Computed values

crystal, symmetry, method, remark, result
magnesium titanate, "C2/c, monoclinic", DFT-PBE, -, volume of the unit cell 510.2 Å³; number of atoms in the cell 40
GeHfSiTi, "Pm, monoclinic", DFT (LDA), -, volume of the unit cell 126.8 Å³; number of atoms in the cell 8
Ga₄HfSb₄Sc₃, "I4mm, tetragonal", DFT-PBEsol, -, volume of the unit cell (Z = 2) 507.7 Å³
Hg₅S₃SeTe, "Imm2, orthorhombic", Stillinger-Weber (force field), -, volume of the unit cell 544.5 Å³; number of atoms in the cell 20
Al₈Fe₄Nd, "I4/mmm, tetragonal", DFT-r2SCAN, -, volume of the unit cell 388.7 Å³; number of formula units Z 2; volume per atom 14.95 Å³
alunite (Al₃H₆KO₁₄S₂), -, optB88-vdW, -, volume of the unit cell (hexagonal axes) 734.8 Å³; number of atoms in the cell 78
PbTiS3, Amm2, DFT-PBE, -, volume of the unit cell (Z = 2) 236.7 Å³
N₃Sc₂Y, "P-3m1, trigonal", DFT-r2SCAN, -, volume of the unit cell (6 atoms) 75.09 Å³; volume per atom 12.52 Å³
bismuth monotelluride, "F-43m, cubic", DFT (LDA), -, volume of the unit cell 348.7 Å³; number of formula units Z 4
BrCuSe₃, "Pmna, orthorhombic", vdW-DF2, -, volume of the unit cell 586.4 Å³; number of atoms in the cell 20
AlInN₄Sc₂, "Cmmm, orthorhombic", DFT-PBEsol, -, volume of the unit cell 173.7 Å³; number of formula units Z 2
AgYO2, R-3m, DFT-PBEsol, -, volume of the unit cell (hexagonal axes) 165.5 Å³; number of formula units Z 3
SnGe, F-43m, PBE+D3(BJ), -, volume of the unit cell 235.6 Å³; number of formula units Z 4
CuGaU, "P-62m, hexagonal", GAM, doubtful: it relaxed to a cell whose proportions differ from the given one's by over 8%, volume of the unit cell 176.6 Å³; number of atoms in the cell 9; volume per atom 19.62 Å³
As₂BaGeMn₄, "P4/mmm, tetragonal", DFT-r2SCAN, -, volume of the unit cell (Z = 1) 170.4 Å³
Ca2PdPt3Ga4, P-4m2, DFT-r2SCAN, -, volume of the unit cell (10 atoms) 186.6 Å³
HfPtZr, "P4/nmm, tetragonal", DFT-PBEsol, -, volume of the unit cell 114.6 Å³; number of atoms in the cell 6
AgAuSb, P4/nmm, PET-MAD-S 1.6 (machine-learned potential), -, volume of the unit cell (6 atoms) 129.7 Å³
H₄Li₄O₃S, "Pm, monoclinic", PBE0, -, volume of the unit cell 115.0 Å³; number of formula units Z 1
Zr2N, P42/mnm, DFT-r2SCAN, -, volume of the unit cell (Z = 2) 96.84 Å³; volume per atom 16.14 Å³
Cd₃O₄Zn, "Cmmm, orthorhombic", DFT-PBEsol, -, volume of the unit cell (16 atoms) 196.5 Å³
CsLi₂RbTe₂, "P4mm, tetragonal", DFT-PBEsol, -, volume of the unit cell 196.9 Å³; number of formula units Z 1
Co₅Ir₃RhTi₃, "P2/m, monoclinic", HSE12s, -, volume of the unit cell 149.1 Å³; number of formula units Z 1
SrCdZn2Sn, Imm2, DFT-r2SCAN, -, volume of the unit cell (10 atoms) 235.9 Å³